Calculated properties

- CrFeP in Pnma, orthorhombic: DFT-r2SCAN effective mass of holes in the a direction 2.0 m0, hole mass along the b-axis 2.3 m0, hole eff. mass (c direction) 4.2 m0